Calculated properties

We ran r2SCAN with HSE06 band edges on Al on Mg's site in Mg6SeS5 (C2/m) (site 8j at 0.24 0.33 0.75, in the growth that favours it most) and found that its defect formation energy of the +1 charge state for EF at the valence band edge is -1.75 eV, its defect formation energy of the 0 charge state for EF at the valence band edge is 1.51 eV and its defect formation energy of the -1 charge state for EF at the valence band edge is 4.89 eV.

We ran r2SCAN with HSE06 band edges on Cl substituting for O (Cl_O) in Ba4Hf3O10 (I4/mmm, No. 139) (site 4e at 0 0 0.21, in the growth that favours it most) and found that its defect formation energy of the +1 charge state for EF at the valence band edge is -2.41 eV and its defect formation energy of the 0 charge state for EF at the valence band edge is 2.77 eV.